Computed values

La3Cu2Sn2 (space group Immm, #71) was studied in r²SCAN, where its average QTAIM atomic volume of La equals 26.0 Å3, its average QTAIM atomic volume of Cu equals 21.3 Å3 and its average QTAIM atomic volume of Sn equals 36.4 Å3.
Pd6AuIn (space group C2/m) was studied in r²SCAN, where its average QTAIM atomic volume of Pd equals 15.7 Å3, its average QTAIM atomic volume of Au equals 17.4 Å3 and its average QTAIM atomic volume of In equals 14.4 Å3.
PdCu4Sb (space group F-43m, #216) was studied in r²SCAN, where its average QTAIM atomic volume of Pd equals 16.9 Å3, its average QTAIM atomic volume of Cu equals 11.6 Å3 and its average QTAIM atomic volume of Sb equals 19.4 Å3.
Within r2SCAN+U, alpha-Co2P2O7 (space group P21/c) is found to have an average QTAIM atomic volume of Co of 10.1 Å3, an average QTAIM atomic volume of P of 2.7 Å3 and an average QTAIM atomic volume of O of 13.7 Å3.
Mg5Zn12Al2 (space group C2/m) was studied in r²SCAN, where its average QTAIM atomic volume of Mg equals 7.1 Å3, its average QTAIM atomic volume of Zn equals 21.3 Å3 and its average QTAIM atomic volume of Al equals 13.6 Å3.
K2ZrSe3 (space group Cmcm, #63) was studied in r2SCAN+rVV10, where its average QTAIM atomic volume of K equals 23.3 Å3, its average QTAIM atomic volume of Zr equals 14.9 Å3 and its average QTAIM atomic volume of Se equals 43.1 Å3.
Within r2SCAN+rVV10, Ba8RhCu2 (space group C2/m, #12) is found to have an average QTAIM atomic volume of Ba of 51.7 Å3, an average QTAIM atomic volume of Rh of 40.9 Å3 and an average QTAIM atomic volume of Cu of 37.9 Å3.
Ba2Ag(BO3)2 (space group C2/m) was studied in r²SCAN, where its average QTAIM atomic volume of Ag equals 17.1 Å3, its average QTAIM atomic volume of Ba equals 23.4 Å3, its average QTAIM atomic volume of B equals 1.6 Å3 and its average QTAIM atomic volume of O equals 15.0 Å3.
Within r²SCAN, Sc7Sn (space group Fm-3m, #225) is found to have an average QTAIM atomic volume of Sc of 19.7 Å3 and an average QTAIM atomic volume of Sn of 42.5 Å3.
ZrNb3Ru4 (space group Pmmm, #47) was studied in r²SCAN, where its average QTAIM atomic volume of Zr equals 12.6 Å3, its average QTAIM atomic volume of Nb equals 13.6 Å3 and its average QTAIM atomic volume of Ru equals 19.1 Å3.
MgPd2In (space group Cmcm, #63) was studied in r²SCAN, where its average QTAIM atomic volume of Mg equals 5.6 Å3, its average QTAIM atomic volume of Pd equals 21.9 Å3 and its average QTAIM atomic volume of In equals 17.0 Å3.
La5Ga3 (space group I4/mcm, #140) was studied in r²SCAN, where its average QTAIM atomic volume of La equals 27.6 Å3 and its average QTAIM atomic volume of Ga equals 33.2 Å3.
Rb3BiPa2O9 (space group P-3m1) was studied in r²SCAN, where its average QTAIM atomic volume of Rb equals 22.0 Å3, its average QTAIM atomic volume of Bi equals 12.9 Å3, its average QTAIM atomic volume of Pa equals 15.5 Å3 and its average QTAIM atomic volume of O equals 14.7 Å3.
WRu2Ir (space group Amm2, #38) was studied in r²SCAN, where its average QTAIM atomic volume of W equals 12.7 Å3, its average QTAIM atomic volume of Ru equals 14.0 Å3 and its average QTAIM atomic volume of Ir equals 16.0 Å3.
Within r²SCAN, BaPt4Ge4 (space group I4/m, #87) is found to have an average QTAIM atomic volume of Ba of 27.4 Å3, an average QTAIM atomic volume of Pt of 24.1 Å3 and an average QTAIM atomic volume of Ge of 14.5 Å3.
SrCuSb (space group I4_1md, #109) was studied in r2SCAN+rVV10, where its average QTAIM atomic volume of Sr equals 20.0 Å3, its average QTAIM atomic volume of Cu equals 21.0 Å3 and its average QTAIM atomic volume of Sb equals 36.6 Å3.
Y3InTe2 (space group Immm, #71) was studied in r2SCAN+rVV10, where its average QTAIM atomic volume of Y equals 17.6 Å3, its average QTAIM atomic volume of In equals 41.8 Å3 and its average QTAIM atomic volume of Te equals 40.6 Å3.
Within r2SCAN+rVV10, KNaZrS3 (space group C2/c) is found to have an average QTAIM atomic volume of K of 22.8 Å3, an average QTAIM atomic volume of Na of 9.3 Å3, an average QTAIM atomic volume of Zr of 13.8 Å3 and an average QTAIM atomic volume of S of 36.6 Å3.
GeSb2Se4 (space group R-3m) was studied in r2SCAN+rVV10, where its average QTAIM atomic volume of Ge equals 18.0 Å3, its average QTAIM atomic volume of Sb equals 22.4 Å3 and its average QTAIM atomic volume of Se equals 29.2 Å3.
Within r²SCAN, Mn2Fe (space group I4/mmm, #139) is found to have an average QTAIM atomic volume of Mn of 13.5 Å3 and an average QTAIM atomic volume of Fe of 13.9 Å3.
Au12Zn3Al (space group P4/mmm, #123) was studied in r²SCAN, where its average QTAIM atomic volume of Au equals 18.7 Å3, its average QTAIM atomic volume of Zn equals 11.7 Å3 and its average QTAIM atomic volume of Al equals 8.2 Å3.
Within r²SCAN, Sc3TaRh12 (space group P4/mmm, #123) is found to have an average QTAIM atomic volume of Sc of 9.2 Å3, an average QTAIM atomic volume of Ta of 11.9 Å3 and an average QTAIM atomic volume of Rh of 16.3 Å3.
PaRu2Au (space group P4/mmm, #123) was studied in r²SCAN, where its average QTAIM atomic volume of Pa equals 17.4 Å3, its average QTAIM atomic volume of Ru equals 16.3 Å3 and its average QTAIM atomic volume of Au equals 18.6 Å3.
Within r²SCAN, Ca2Pt (space group P-62m, #189) is found to have an average QTAIM atomic volume of Ca of 15.6 Å3 and an average QTAIM atomic volume of Pt of 45.9 Å3.
Within r²SCAN, TiTaRh6 (space group P4/mmm, #123) is found to have an average QTAIM atomic volume of Ti of 9.0 Å3, an average QTAIM atomic volume of Ta of 12.0 Å3 and an average QTAIM atomic volume of Rh of 15.4 Å3.
Y6MnSi2S14 (space group P3, #143) was studied in r²SCAN, where its average QTAIM atomic volume of Y equals 14.5 Å3, its average QTAIM atomic volume of Mn equals 10.9 Å3, its average QTAIM atomic volume of Si equals 5.3 Å3 and its average QTAIM atomic volume of S equals 26.4 Å3.
C15H10F2N2O5 (space group Pc, #7) was studied in r2SCAN+rVV10, where its average QTAIM atomic volume of C equals 9.2 Å3, its average QTAIM atomic volume of H equals 5.6 Å3, its average QTAIM atomic volume of O equals 15.4 Å3, its average QTAIM atomic volume of N equals 10.4 Å3 and its average QTAIM atomic volume of F equals 14.1 Å3.
NaCdBi (space group P63mc) was studied in r2SCAN+rVV10, where its average QTAIM atomic volume of Na equals 10.1 Å3, its average QTAIM atomic volume of Cd equals 27.7 Å3 and its average QTAIM atomic volume of Bi equals 44.6 Å3.
Within r²SCAN, Ti2BiSb (space group Pbcm) is found to have an average QTAIM atomic volume of Ti of 12.4 Å3, an average QTAIM atomic volume of Bi of 34.2 Å3 and an average QTAIM atomic volume of Sb of 32.8 Å3.
Within r²SCAN, ScCoRhGa (space group F-43m) is found to have an average QTAIM atomic volume of Sc of 9.4 Å3, an average QTAIM atomic volume of Co of 14.2 Å3, an average QTAIM atomic volume of Rh of 19.2 Å3 and an average QTAIM atomic volume of Ga of 13.6 Å3.
FrAgThTe3 (space group Cmcm, #63) was studied in r2SCAN+rVV10, where its average QTAIM atomic volume of Fr equals 43.3 Å3, its average QTAIM atomic volume of Ag equals 23.2 Å3, its average QTAIM atomic volume of Th equals 23.6 Å3 and its average QTAIM atomic volume of Te equals 45.4 Å3.
Zr2Cu7 (space group C2/m) was studied in r²SCAN, where its average QTAIM atomic volume of Zr equals 14.1 Å3 and its average QTAIM atomic volume of Cu equals 13.7 Å3.